Computed values

K2NiF4-type distrontium stannate [I4/mmm, no. 139], (001) facet, terminated by O over Sr / r²SCAN / unoccupied surface-state depth (Ec − Ess): 0.12 eV / isotropic surface stress f (tensile positive): 1.5 N/m
Y3LuB4 [Cm, no. 8] / LDA / electronic density of states near the Fermi level (within about 0.2 eV): 0.664 states/eV per atom